B$_{2}$Ir$_{2}$Pr in Fddd by r²SCAN => rms vibrational amplitude of praseodymium along a single axis at T = 298 K 0.090 Å, rms vibrational amplitude of iridium along a single axis at T = 298 K 0.063 Å, rms vibrational amplitude of boron along a single axis at T = 298 K 0.086 Å
Co$_{3}$PtSc$_{4}$ in R$\bar{3}$m by r²SCAN => C11 201 GPa, C12 69.8 GPa, C13 69.1 GPa, C33 201 GPa, C44 66.6 GPa, C14 0.3 GPa
ClH$_{2}$IO$_{2}$Sr$_{2}$ in P3m1 by r²SCAN => effective mass of electrons 0.43 m0
Ca3MoO5 in C2/m by r²SCAN => net magnetization 0.00 μ_B/atom
S$_{6}$Ta$_{2}$Ti in C2/m by r2SCAN+rVV10 => C44 42.6 GPa, C55 47.3 GPa, C66 31.9 GPa, C15 21.8 GPa, C25 12.8 GPa, C35 38.5 GPa
Br$_{3}$Cu$_{3}$P$_{4}$S$_{3}$ in Pnma, S vacancy defect, site 4c at 0.44 0.25 0.38 by r2SCAN with HSE06 band edges => (0/1-) level relative to the valence band maximum 1.97 eV, (0/1-) level's depth below the conduction band minimum 0.74 eV, (1-/2-) level relative to the valence band maximum 2.51 eV, (1-/2-) level's depth below the conduction band minimum 0.20 eV
half-Heusler BiDyNi by r2SCAN + SOC (remark: The undoped crystal's own electrons and holes change the coefficient by 10 μV/K or more up to 10¹⁸ per cm³ at 300 K, up to 10¹⁹ at 600 K and up to 10²⁰ at 900 K, and the second set's often at heavier doping and lower temperature too. Those values, of which some even have their sign reversed, hang on the gap, and on giving electrons and holes the same relaxation time. In the DFT code and without spin-orbit coupling, HSE06 gives these bands a gap of 0.31 eV) => intrinsic Seebeck coefficient at 300 K with DOS scattering 400 μV K⁻¹, intrinsic Seebeck coefficient at 600 K with DOS scattering 204 μV K⁻¹, intrinsic Seebeck coefficient at 900 K with DOS scattering 133 μV K⁻¹
Sr2(CN2)ICl in Cm by r²SCAN => carbon 2p occupation number per atom 1.9, occupied C 2p band center relative to the valence band maximum -4.26 eV, nitrogen 2p occupation number per atom 4.1, occupied N 2p band center relative to the valence band maximum -2.44 eV, iodine 5p occupation number per atom 5.7, occupied I 5p band center relative to the valence band maximum -1.23 eV
MgNi$_{2}$Sb$_{2}$Ti in I$\bar{4}$2d by r²SCAN => average Bader volume per Mg atom 5.8 Å³, average Bader volume per Ti atom 11.1 Å³, average Bader volume per Ni atom 16.8 Å³, average Bader volume per Sb atom 27.6 Å³
Al4AsSb3 in P-4m2, +1% uniaxial strain along [100] by GGA-PBEsol => E$_{strain}$ 0.673 meV/atom, applied uniaxial stress (σ > 0 for tension) 0.805 GPa
AlLiTe$_{2}$ in P$\bar{3}$m1 by PET-OMAD-S (machine-learned potential) => minimum optical phonon frequency ω$_{min}$ at the Γ point (imaginary modes negative) 92.52 cm^-1
NpVI6 in P-31m by r2SCAN+U+rVV10 => EFG tensor eigenvalue V$_{zz}$ for V 0.57 ×10²¹ V/m², EFG asymmetry (V) 0.01, magnitude of the V quadrupole coupling constant 0.721 MHz, highest V NQR frequency 0.155 MHz, EFG tensor eigenvalue V$_{zz}$ for I -23.2 ×10²¹ V/m², EFG asymmetry (I) 0.50
PdSiSm in Pnma by r²SCAN => C11 151 GPa, C12 64.1 GPa, C13 75.6 GPa, C22 201 GPa, C23 96.2 GPa, C33 161 GPa
Hf$_{2}$S$_{10}$Sn$_{3}$ in P$\bar{3}$m1 by optPBE-vdW => effective mass of electrons 0.51 m0
Al$_{4}$Ba$_{3}$Zn$_{4}$ in I$\bar{4}$3m by r²SCAN => Ba-5d N(E$_{F}$) per eV per Ba atom 0.75, Zn-3d N(E$_{F}$) per eV per Zn atom 0.014, Al-3p N(E$_{F}$) per eV per Al atom 0.51
α-quartz O$_{2}$Si, S incorporated on the O sublattice paired with Zr incorporated on the Si sublattice by HSE (remark: some electrons of S_O–Zr_Si(-2) may be the host's own) => (1-/2-) level relative to the valence band maximum 7.09 eV, (1-/2-) level's depth below the conduction band minimum 0.69 eV
Ba$_{3}$NiO$_{9}$Sb$_{2}$ in P$\bar{3}$m1 by r2SCAN+U shifted to the HSE06 gap => n$_{⊥c}$ (λ = 589 nm) 2.12, refractive index for 589 nm light polarised parallel to the c-axis 2.15
Mg3ZnS4 in R-3m by GGA-PBEsol => effective mass of electrons 0.33 m0
Al$_{3}$AuTi$_{4}$ in P4/mmm, on the lattice of Ti4AuIn3 by HSE => density of states within about 0.2 eV of the Fermi energy 0.725 states/eV per atom
beta-ZrSi in Cmcm, +1.2% uniaxial strain along [010] by HSE => minimum optical phonon frequency ω$_{min}$ at the Γ point (imaginary modes negative) 160.8 cm^-1
CsKSSe$_{2}$Si in C2/m by r2SCAN+rVV10 => average Bader volume per Cs atom 38.8 Å³, average Bader volume per K atom 22.9 Å³, average Bader volume per Si atom 7.4 Å³, average Bader volume per Se atom 44.1 Å³, average Bader volume per S atom 34.9 Å³
As$_{3}$La$_{2}$Y in I4/mmm by r2SCAN+rVV10 => formation energy -1.80 eV per atom
Rh$_{3}$Th$_{7}$ in P6$_{3}$mc by HSE => formation energy -0.70 eV per atom [expt.: formation enthalpy -757.3 kJ/mol (hexagonal, 298 K)]
CeMgRhRu in Pmmm by r²SCAN => spectral reflectance R(λ) at 450 nm 52 %, spectral reflectance R(λ) at 550 nm 55 %, spectral reflectance R(λ) at 633 nm 55 %, spectral reflectance R(λ) at 650 nm 55 %